First-principles data

r2SCAN+rVV10 run on HoBi2O4Br (P4/mmm) (remark: 4f moments left out) finished: total magnetic moment per atom = 0.0 μB/atom
an independent-particle absorption spectrum (r2SCAN+D4, shifted to HSE06's gap) run on ZnTe4Cl4 (I-4) finished: ion-clamped dielectric constant within the independent-particle approximation (IPA) = 6.96, long-wavelength birefringence in the independent-particle approximation = 1.076, independent-particle refractive index in the long-wavelength limit = 2.64, calculated absorption onset relative to the band gap = 0.64 eV
PBEsol run on dolomite CaMgC2O6 (R-3) finished: lowest q = 0 optical phonon frequency ν_opt (minus sign if imaginary) = 147.4 cm-1, Tr(κL)/3 at 300 K = 6.637 W/(m K), lattice thermal conductivity perpendicular to the c axis at 300 K = 7.056 W/(m K), lattice contribution to the c-axis thermal conductivity at 300 K = 5.798 W/(m K), mean phonon thermal conductivity κph at 300 K, excluding phonon-isotope scattering = 6.677 W/(m K); vs experiment: thermal conductivity 5.5 W/(m K) (dolomite, polycrystal, 298 K), thermal conductivity 4.7 W/(m K) (dolomite, single crystal, in the basal plane, 298 K), thermal conductivity 4.3 W/(m K) (dolomite, single crystal, along c, 298 K)
r2SCAN run on RbKPd (F-43m) finished: total magnetic moment per atom = 0.0 μB/atom